Computed values

## SnCdS₂ in P3̄m1
PBEsol results
elastic constant C44: 27.46 GPa
polycrystalline Poisson's ratio ν (Hill average): 0.332
longitudinal sound velocity v_l (polycrystalline): 4.370 km/s
v_t (polycrystal): 2.191 km/s
θ_D^el: 260.6 K

## Hf₂Zr₂CN₂ in I4̄m2, (1,1) superlattice
PET-MAD-S 1.6 (machine-learned potential) results
elastic constant C44: 127.4 GPa
highest zone-center phonon frequency of the computed cell: 552.6 cm-1
polycrystalline Poisson's ratio ν (Hill average): 0.198
longitudinal sound velocity v_l (polycrystalline): 6.091 km/s
v_t (polycrystal): 3.736 km/s
θ_D^el: 510.7 K